At the r²SCAN level, Fr3KBr4 [Cmmm, No. 65] shows a formation energy per atom of -2.03 eV/atom.